Crystal; Space group; System; Theory; Remark; Result
Ni(IO3)2·4H2O; No. 14; -; r2SCAN+rVV10; -; "bulk-to-shear modulus ratio 1.65; compressional wave velocity 3.64 km/s; transverse acoustic velocity 2.11 km/s; Debye velocity 2.34 km/s; θD 322 K; minimal lattice thermal conductivity (k_min) 0.93 W/m·K"
Be2PN3; Cmc21; holes; HSE06 with spin–orbit coupling; -; "Seebeck coefficient S at T = 900 K and doping concentration 1e+18 cm⁻³ 754 μV/K; Seebeck coefficient S at T = 900 K and doping concentration 1e+19 cm⁻³ 556 μV/K; Seebeck coefficient S at T = 900 K and doping concentration 1e+20 cm⁻³ 362 μV/K; Seebeck coefficient S at T = 900 K and doping concentration 1e+21 cm⁻³ 195 μV/K"
Pd3TlH; Pm-3m; -; r2SCAN meta-GGA; without LO-TO splitting; highest phonon wavenumber at q = 0 (without LO–TO splitting) 371 cm⁻¹
LaBiO2Se; No. 11; at T = 300 K; r2SCAN meta-GGA; -; "cubic anharmonic force as a percentage of the harmonic force at classical thermal displacements 16; percentage share of four-phonon interactions in the scattering of heat-conducting phonons 9; percentage of lattice thermal conductivity from wave-like tunnelling 8"